Simulation summary

At the DFT-r2SCAN level, Ca$_{6}$Ga$_{2}$O in P2$_{1}$/c, no. 14 shows a cell volume per atom of 26.4 Å3/atom. According to DFT-r2SCAN, wurtz-kesterite Li$_{2}$ZnGeSe$_{4}$ (remark: without LO-TO splitting) has a highest optical phonon frequency at Γ of 361 cm-1.